Simulation summary

Within MS2, hexagonal BaSn₅ [P6/mmm] is found to have a cell volume V (Z = 1) of 180.7 Å³. Within EAM (force field), TaCo2Al [Fm-3m] is found to have a volume of the unit cell (Z = 4) of 219.5 Å³ and a volume per atom of 13.72 Å³. Within r²SCAN+rVV10, chrysoberyl (beryllium aluminum oxide) is found to have a volume of the unit cell of 226.2 Å³ and a number of formula units Z of 4. Within r²SCAN, monoclinic MoN₅Ti₃ [Cm] is found to have a unit cell volume of 554.6 Å³, a number of formula units Z of 6 and a volume per atom of 10.27 Å³. monoclinic Bi₂Sn₂Te₅ [Cm] was studied in PET-MAD-S 1.6 (machine-learned potential), where its unit cell volume equals 638.1 Å³ and its number of atoms in the cell equals 18. chalcopyrite CuAlS2 [I-42d] was studied in r²SCAN+rVV10, where its cell volume V (16 atoms) equals 290.9 Å³ and its volume per atom equals 18.18 Å³. orthorhombic Cd₃STe₂ [Imm2] was studied in Stillinger-Weber (force field), where its unit cell volume equals 367.9 Å³ and its number of atoms in the cell equals 12. triclinic Al₇O₂₄VY₈ [P1̄] was studied in r²SCAN, where its conventional cell volume equals 412.8 Å³ and its number of formula units Z equals 1. trigonal Ca₂O₃V [P3̄m1] was studied in GGA-PBEsol (remark: not the ground state), where its cell volume V (6 atoms) equals 71.52 Å³. Within PET-MAD-S 1.6 (machine-learned potential), orthorhombic Al₄Ba₂CuIr [Amm2] is found to have a unit cell volume of 378.5 Å³ and a number of atoms in the cell of 16. Within r²SCAN+rVV10, monoclinic Cs₃NaNp₂Te₆ [C2/m] is found to have a unit cell volume of 962.6 Å³ and a number of atoms in the cell of 24. Within MACE-MPA-0 (machine-learned potential), orthorhombic C₄Cr₂MoTa [Pmm2] is found to have a volume of the unit cell of 77.66 Å³ and a number of atoms in the cell of 8.